First-principles data

1. PrHIBr [P-3m1]: r²SCAN+rVV10 (remark: 4f levels left out) hull distance 3 meV per atom, density 5.42 g/cm3, heat of formation with spin-orbit effects included -1.588 eV per atom
2. HgBaRbSb [F-43m]: MS2 cell volume per atom 37.3 Å^3/atom
3. Sn4RuK4 [P4/mcc]: r2SCAN meta-GGA density 3.75 g/cm3, formation energy with respect to competing phases 165 meV per atom, cohesive energy per atom 2.69 eV per atom, N(EF) 0.22 per eV per atom
4. AgCu4Mg [F-43m]: r2SCAN meta-GGA average Bader volume of Mg 5.9 Å³, average Bader volume of Cu 14.2 Å³, average Bader volume of Ag 19.4 Å³
5. TiNi3-type Pd3Th(0001) surface [P63/mmc], sites: 2: RPA, on RPBE's structures hydrogen adsorption energy in the random phase approximation -0.50 eV, adsorption energy of CO in the random phase approximation -0.45 eV, RPA adsorption energy of H relative to that of CO -0.04 eV
6. CaMgGe2O6 [C2/c]: r2SCAN meta-GGA elastic tensor component C46 16.5 GPa
7. Rh2Ni5Cr [Pbam]: r2SCAN meta-GGA Ni–Ni nearest-neighbor distance 2.52 Å, shortest Cr–Rh bond length 2.53 Å
8. SnMg23Ce6 [Fm-3m]: r2SCAN meta-GGA μ0M 0.039 T, spin polarization at the Fermi level 4 %
9. CsSe3 [P-1], +2.4% uniaxial strain along [001], other dimensions held: PBE0 calculated minimum vertical band gap 2.562 eV
10. Sc4GaCBi [Cmcm]: r2SCAN meta-GGA calculated electronic band gap Eg with SOC included 0.00 eV
11. CrAl12, (001) film, about 8 Å thick, with Zn for the outermost Al: r2SCAN meta-GGA density of states within about 0.2 eV of the Fermi energy 0.318 states/eV per atom, maximum spin magnetic moment on a single atom 2.913 μB
12. V2Si [I4/mmm]: PET-OMat-S (machine-learned potential) shear modulus (VRH average) 81.35 GPa, Young's modulus (Voigt–Reuss–Hill average) 213.2 GPa, second-order elastic constant C11 254.3 GPa, second-order elastic constant C12 161.6 GPa, second-order elastic constant C13 126.8 GPa, second-order elastic constant C33 355.4 GPa
13. Cs2IrCl4IBr [I4mm]: BEEF-vdW net magnetization 0.11 μB/atom
14. Ag2PbC2O6 [P-3]: HSE06+BSE binding energy of the lowest Q = 0 exciton 0.818 eV, EX (lowest bright state) 3.588 eV, n_BSE(589 nm) 2.011
15. Co2YSiAs [Fmm2]: PBEsol+SOC net magnetization 0.22 μB/atom
16. TiCsF4 [P4/nmm], at 300 K: r²SCAN+U median group velocity of heat-carrying phonons along the direction of highest thermal conductivity 2.1 km/s, median lifetime of the phonons responsible for heat conduction along the easiest heat-flow direction 0.46 ps